Simulation summary

w-BN in P63mc, #186
functional: r²SCAN
net magnetisation per formula unit: 0.00 μ_B

NaNbO3 in Im-3, #204
functional: r²SCAN
net magnetisation per formula unit: 0.00 μ_B

GeTe in Pmn21, #31
functional: r2SCAN+D4
net magnetisation per formula unit: 0.00 μ_B

KBaCrF6 in P63mc, #186
functional: r2SCAN+U
remark: the magnetic order is undecided
net magnetisation per formula unit: 3.00 μ_B

NiMnS4 in Imma, #74
functional: r²SCAN
net magnetisation per formula unit: 0.00 μ_B

Ca6VO8 in Fm-3m, #225
functional: GGA-PBEsol
remark: other calculations of this phase find no net moment
net magnetisation per formula unit: 1.00 μ_B

Ti2IrGa2 in I4/mmm, #139
functional: r²SCAN
net magnetisation per formula unit: 0.00 μ_B

Na3AlH6 in P21/c, #14
functional: r2SCAN+rVV10
net magnetisation per formula unit: 0.00 μ_B

B2 RhFe in Pm-3m
functional: AM05
net magnetisation per formula unit: 4.23 μ_B

HgAs2O3 in P6/mmm, #191
functional: optB86b-vdW
net magnetisation per formula unit: 0.00 μ_B

SrLaFeTiO6 in F-43m, #216
functional: GGA-PBEsol
remark: other calculations of this phase find no net moment
net magnetisation per formula unit: 1.0 μ_B

Na2PuBr6 in Pnnm, #58
functional: r2SCAN+U
net magnetisation per formula unit: 4.00 μ_B

Cd4BeSe5 in I-4, #82
functional: r2SCAN+rVV10
net magnetisation per formula unit: 0.00 μ_B

CuBr in Fm-3m, #225
functional: rev-vdW-DF2
net magnetisation per formula unit: 0.00 μ_B

KNaMg2H2F4 in Immm, #71
functional: r2SCAN+rVV10
net magnetisation per formula unit: 0.00 μ_B

B1 NpSe
functional: HSE06
remark: another spin order may be lower
net magnetisation per formula unit: 4.33 μ_B